Simulation summary

Crystal, Symmetry, Theory, Result
trigonal HfNbCPb, P-3m1, DFT (r2SCAN), volume of the unit cell (Z = 2) 138.2 Å³; volume per atom 17.28 Å³
orthorhombic Tl2PdSe2, Immm, PET-OMAD-S (machine-learned potential), conventional cell volume 251.5 Å³; number of formula units Z 2
Zr2CrAu, P4/mmm, DFT (r2SCAN), unit cell volume (4 atoms) 73.11 Å³
Cr6HgGe, Pm-3, DFT-PBEsol, cell volume (8 atoms) 99.89 Å³; volume per atom 12.49 Å³
orthorhombic Mg2BeN2, Ibam, HSEsol, volume of the unit cell 179.0 Å³; number of atoms in the cell 20
orthorhombic GeSeTe, I2_12_12_1, DFT (r2SCAN), conventional cell volume 385.9 Å³; number of formula units Z 4; volume per atom 32.16 Å³
Mn2NiGaSn, P-6m2, DFT (r2SCAN), volume of the conventional unit cell (Z = 1) 81.35 Å³
SrPt4O8, R-3m, DFT (r2SCAN), volume of the conventional unit cell (hexagonal axes) 609.1 Å³; number of atoms in the cell 39
ScAlN2, I41/amd, mBEEF, cell volume (16 atoms) 159.9 Å³
monoclinic Mg3Zn5Te8, Cm, r2SCAN+D3(BJ)-ATM, cell volume V 962.9 Å³; number of formula units Z 2
rhombohedral LaAu3Al7, R-3c, DFT (r2SCAN), "cell volume (hexagonal axes, 66 atoms) 1222 Å³; volume per atom 18.51 Å³"
tetragonal Rb2Pa2O5F2, I4/mmm, DFT (r2SCAN), unit-cell volume 429.2 Å³; number of atoms in the cell 22
monoclinic Al4TiO8, C2/m, hybrid DFT (HSE06), conventional cell volume 263.4 Å³; number of atoms in the cell 26
hexagonal TaW4CN4, P-6m2, DFT-PBE, volume of the conventional unit cell (Z = 1) 105.1 Å³
hexagonal Co6PtNi, P-6m2, EAM (force field), cell volume (Z = 1) 90.81 Å³
PdTl2Br2Cl4, I4/mmm, DFT-PBEsol, cell volume (Z = 2) 471.0 Å³
triclinic Ru4Os5Ga3Al3Si9, P-1, DFT (r2SCAN), unit-cell volume (48 atoms) 678.2 Å³
monoclinic Mg2CoZnCu2, C2/m, hybrid DFT (HSE06), unit cell volume 172.5 Å³; number of atoms in the cell 12
hexagonal Zr6FeIn2, P-62m, BEEF-vdW, cell volume (9 atoms) 195.8 Å³
tetragonal Cs2SnGeBr6, P4/mmm, DFT-PBE, cell volume 777.7 Å³; number of formula units Z 2
rhombohedral HgCd(CO3)2, R-3, hybrid DFT (HSE06), unit cell volume (hexagonal axes) 360.0 Å³; number of formula units Z 3
tetragonal LaO2, P4_2/mnm, DFT-PBEsol, conventional cell volume 96.08 Å³; number of atoms in the cell 6
monoclinic Co2Pd2Ni5, C2/m, EAM (force field), volume of the conventional unit cell (Z = 2) 215.0 Å³
Zr2WMoS8, P3m1, PBE+D3(BJ), conventional cell volume (12 atoms) 232.2 Å³
orthorhombic Ti3P, Pnma, DFT (r2SCAN), conventional cell volume 247.8 Å³; number of atoms in the cell 16
KY2S3, P-3m1, DFT (r2SCAN), conventional cell volume (6 atoms) 144.5 Å³
tetragonal Cs2AuH2, I4/mmm, r2SCAN+rVV10, volume of the conventional unit cell 335.4 Å³; number of atoms in the cell 10
GdThTe6, Amm2, r2SCAN+rVV10, conventional cell volume 496.6 Å³; number of formula units Z 2; volume per atom 31.04 Å³
tetragonal AgAu2, I4/mmm, DFT (r2SCAN), cell volume V 104.5 Å³; number of atoms in the cell 6
rhombohedral KLaTl2I6, R3, SevenNet-0 (machine-learned potential), "cell volume V (hexagonal axes, 30 atoms) 1526 Å³"
orthorhombic Hf2ZrNbO8, C222, DFT (r2SCAN), unit-cell volume 331.3 Å³; number of atoms in the cell 24
tetragonal Sr6N2PSb, P4/mmm, PET-OMat-S (machine-learned potential), volume of the conventional unit cell (10 atoms) 273.6 Å³